Simulation summary

Calculations on Be2BPN4 (I-4) with PBEsol, harmonic, at constant volume yield a harmonic C<sub>v</sub>(298 K) from PBEsol of 88.8 J/(mol K). Calculations on RbAc<sub>2</sub>CuTeSe<sub>3</sub> (Cmcm, orthorhombic) (element: Rb) with PBEsol, harmonic, at constant volume yield a harmonic C<sub>v</sub>(298 K) from PBEsol of 195.2 J/(mol K). With PBEsol, harmonic, at constant volume, we obtain for Nb<sub>2</sub>Sn (Pnma, orthorhombic) (element: Sn) a harmonic C<sub>v</sub>(298 K) from PBEsol of 70.8 J/(mol K). With PBEsol, harmonic, at constant volume, we obtain for ClF2Sc (#123) a harmonic C<sub>v</sub>(298 K) from PBEsol of 87.6 J/(mol K). With PBEsol, harmonic, at constant volume, we obtain for CsInSn<sub>2</sub>S<sub>6</sub> (P-31m, trigonal) a harmonic C<sub>v</sub>(298 K) from PBEsol of 231 J/(mol K). Calculations on platinum diselenide (PtSe2) (Fd-3m, cubic) with PBEsol, harmonic, at constant volume yield a harmonic C<sub>v</sub>(298 K) from PBEsol of 70.5 J/(mol K). With PBEsol, harmonic, at constant volume, we obtain for Y2NbBe4S (R-3m) (element: Be) a harmonic C<sub>v</sub>(298 K) from PBEsol of 157.6 J/(mol K). Calculations on Li<sub>7</sub>P<sub>5</sub> (I-42m, tetragonal) with PBEsol, harmonic, at constant volume yield a harmonic C<sub>v</sub>(298 K) from PBEsol of 248 J/(mol K). Calculations on KLiHfTe<sub>3</sub> (Cmcm, orthorhombic) with PBEsol, harmonic, at constant volume yield a harmonic C<sub>v</sub>(298 K) from PBEsol of 141.6 J/(mol K). With PBEsol, harmonic, at constant volume, we obtain for NaCaYF6 (P3) a harmonic C<sub>v</sub>(298 K) from PBEsol of 196.2 J/(mol K). Calculations on Zn<sub>2</sub>GaSbN<sub>4</sub> (I-4, tetragonal) (element: Sb) with PBEsol, harmonic, at constant volume yield a harmonic C<sub>v</sub>(298 K) from PBEsol of 148.8 J/(mol K). Calculations on ThTc2Si2 (I4/mmm) with PBEsol, harmonic, at constant volume yield a harmonic C<sub>v</sub>(298 K) from PBEsol of 111.5 J/(mol K). With PBEsol, harmonic, at constant volume, we obtain for CaIrSi3 (I4mm) (element: Ir) a harmonic C<sub>v</sub>(298 K) from PBEsol of 111.5 J/(mol K). Calculations on BiTh2N2 (I4/mmm) (element: Bi) with PBEsol, harmonic, at constant volume yield a harmonic C<sub>v</sub>(298 K) from PBEsol of 106.0 J/(mol K). With PBEsol, harmonic, at constant volume, we obtain for Zr<sub>3</sub>Nb<sub>2</sub>Si<sub>3</sub>C (P6<sub>3</sub>/mcm, hexagonal) a harmonic C<sub>v</sub>(298 K) from PBEsol of 191.7 J/(mol K). With PBEsol, harmonic, at constant volume, we obtain for Ba<sub>2</sub>SrAg<sub>3</sub>P<sub>3</sub> (P-62m, hexagonal) (element: Sr) a harmonic C<sub>v</sub>(298 K) from PBEsol of 214.2 J/(mol K).